The (111) surface of Fe2Al3Si [Fd-3m] was studied in RPBE, where its Ead of O using RPBE equals -1.416 eV.